r²SCAN+rVV10 predicts that LiTl3Pu2S6 (C2/m, monoclinic) has an occupation n_6s per Tl atom of 1.8, an occupied Tl 6s band centre relative to the VBM of -4.06 eV, an occupation n_6p per Tl atom of 0.9, an occupation n_6d per Pu atom of 2.4, an occupation n_5f per Pu atom of 5.0 and an occupied Pu 5f band centre relative to the VBM of -1.37 eV. r²SCAN gives ScAu5 (P-62m, hexagonal) an occupation n_3d per Sc atom of 1.9, a centroid of the occupied Sc 3d PDOS (EF = 0) of -2.90 eV, an occupation n_5d per Au atom of 9.7 and a centroid of the occupied Au 5d PDOS (EF = 0) of -4.66 eV. r²SCAN gives Ag2Au3Sb (Cmmm) an occupation n_4d per Ag atom of 9.9, a centroid of the occupied Ag 4d PDOS (EF = 0) of -4.67 eV, an occupation n_5d per Au atom of 9.8, a centroid of the occupied Au 5d PDOS (EF = 0) of -4.44 eV, an occupation n_5s per Sb atom of 1.9 and a centroid of the occupied Sb 5s PDOS (EF = 0) of -9.39 eV. r²SCAN gives K2ZnCl2F2 (I4/mmm, tetragonal) an occupation n_2p per F atom of 5.8 and an occupied F 2p band centre relative to the VBM of -2.31 eV. r²SCAN predicts that Cs2KNpO5 (Immm, orthorhombic) has an occupation n_5f per Np atom of 3.5, an occupied Np 5f band centre relative to the VBM of -2.03 eV, an occupation n_2p per O atom of 4.7 and an occupied O 2p band centre relative to the VBM of -2.00 eV. r²SCAN predicts that Ba3Mg7Zn2 (R-3m) has an occupation n_5p per Ba atom of 6.0, a centroid of the occupied Ba 5p PDOS (EF = 0) of -14.11 eV, an occupation n_3d per Zn atom of 10 and a centroid of the occupied Zn 3d PDOS (EF = 0) of -7.45 eV. r²SCAN predicts that Fe4GaSb12 (Im-3, cubic) has an occupation n_3d per Fe atom of 7.0, a centroid of the occupied Fe 3d PDOS (EF = 0) of -1.95 eV, an occupation n_4s per Ga atom of 1.8, a centroid of the occupied Ga 4s PDOS (EF = 0) of -4.98 eV, an occupation n_4p per Ga atom of 1.3 and an occupation n_5s per Sb atom of 1.7. r²SCAN predicts that Ti8AlGe2 (C2/m) has an occupation n_4p per Ge atom of 3.3 and a centroid of the occupied Ge 4p PDOS (EF = 0) of -3.19 eV. r²SCAN+rVV10 predicts that TlErP2Se6 (P21, monoclinic) has an occupation n_6s per Tl atom of 1.9, an occupied Tl 6s band centre relative to the VBM of -4.10 eV, an occupation n_6p per Tl atom of 1.0, an occupation n_5d per Er atom of 1.8, an occupation n_3p per P atom of 3.0 and an occupation n_4p per Se atom of 4.4. r²SCAN predicts that C15 HfNi2 has an occupation n_5d per Hf atom of 3.2, a centroid of the occupied Hf 5d PDOS (EF = 0) of -2.92 eV, an occupation n_3d per Ni atom of 8.8 and a centroid of the occupied Ni 3d PDOS (EF = 0) of -2.37 eV. r²SCAN gives AgAu2Sn8 (C2/m) an occupation n_4d per Ag atom of 9.8, a centroid of the occupied Ag 4d PDOS (EF = 0) of -5.38 eV, an occupation n_5d per Au atom of 9.6, a centroid of the occupied Au 5d PDOS (EF = 0) of -5.15 eV, an occupation n_5s per Sn atom of 1.7 and a centroid of the occupied Sn 5s PDOS (EF = 0) of -6.81 eV. r²SCAN+U gives CaMnTi(PO4)3 (Cc, monoclinic) an occupation n_3d per Mn atom of 4.8, an occupied Mn 3d band centre relative to the VBM of -3.89 eV, an occupation n_3d per Ti atom of 1.9, an occupied Ti 3d band centre relative to the VBM of -5.11 eV, an occupation n_3p per P atom of 1.0 and an occupied P 3p band centre relative to the VBM of -6.21 eV.